DFT (PBEsol) gives monoclinic Nb2Te3 [C2/m] a minimum distance between any two atoms of 2.748 Å.